DFT results

Task: estimate the r2SCAN result for intermetallic V4MnRu (Cmmm, #65).
Answer: density of states at the Fermi energy 0.61 per eV per atom